Computed values

Hg3Se2S in Cc by r²SCAN+rVV10 → E_f -0.2 eV per atom